Simulation summary

We ran r²SCAN+rVV10 on the HfTe2/1L α-In2Se3 (octahedral In down) contact and found that its ideal work of separation (unrelaxed) is 0.284 J/m^2, its interface distance d is 3.30 Å, its contact work function is 4.89 eV and its ΔE_vac on adding the sheet is -0.951 eV.

When the VN(100)/1L PtTe2 contact is calculated with r²SCAN+rVV10, the ideal work of separation (unrelaxed) is 0.699 J/m^2, the interface distance d is 2.98 Å, the contact work function is 3.78 eV and the ΔE_vac on adding the sheet is 0.627 eV.

We ran r²SCAN+rVV10 on the VN(100)/1L GeS contact and found that its ideal work of separation (unrelaxed) is 0.883 J/m^2, its interface distance d is 2.61 Å, its contact work function is 3.77 eV and its ΔE_vac on adding the sheet is -0.0656 eV.

We ran r²SCAN+rVV10 on the Cu3Au(111)/1L PtSe2 contact and found that its ideal work of separation (unrelaxed) is 0.926 J/m^2, its interface distance d is 2.488 Å, its contact work function is 5.199 eV and its ΔE_vac on adding the sheet is -0.361 eV.

We ran r²SCAN+rVV10 on the Al(110)/1L PbI2 contact and found that its ideal work of separation (unrelaxed) is 0.268 J/m^2, its interface distance d is 3.20 Å, its contact work function is 4.052 eV and its ΔE_vac on adding the sheet is -0.062 eV.

When the Mo(111)/1L PtTe2 contact is calculated with r²SCAN+rVV10 (remark: the sheet didn't stay whole), the ideal work of separation (unrelaxed) is 2.69 J/m^2, the interface distance d is 1.83 Å, the contact work function is 4.06 eV and the ΔE_vac on adding the sheet is 0.639 eV.

When the RhTe2/1L SnSe2 contact is calculated with r²SCAN+rVV10, the ideal work of separation (unrelaxed) is 0.340 J/m^2, the interface distance d is 3.063 Å, the contact work function is 5.177 eV and the ΔE_vac on adding the sheet is 0.004 eV.

When the Al(111)/1L SnS2 contact is calculated with r²SCAN+rVV10 (remark: the sheet didn't stay whole), the ideal work of separation (unrelaxed) is 6.59 J/m^2, the interface distance d is 1.64 Å, the contact work function is 4.12 eV and the ΔE_vac on adding the sheet is 1.87 eV.